Simulation summary

Crystal	Symmetry	Functional	Mean electron mass [electron masses]
SbGa3Se4TeS	Cm, monoclinic	vdW-DF-C09	0.47
Ga2AlGe3As3O18	P42nm	r²SCAN+rVV10	0.30
MgZn2S2Te	P3m1, trigonal	DFT (PBEsol)	0.15
Ba2SiTe4	P21/m, monoclinic	r²SCAN+rVV10	0.74